Compound & Space group & Case & Theory & E_a for Cu diffusion (perfect lattice, DFT-corrected MLIP-MD) [eV] \\
\hline
Cu3Zr2N2S3 & R3m & element: Cu, temperature: 600, vacancies: 0 & PET-MAD corrected by r2SCAN, by classical dynamics & 0.84 \\